- triclinic C24H16N8O12 [P-1]: r²SCAN+rVV10 electron band mass 7.80 m_e
- orthorhombic Pd2Se3 [Cmcm]: r²SCAN+rVV10 closest Se–Se contact distance 2.37 angstrom, Pd–Se nearest-neighbor distance 2.44 angstrom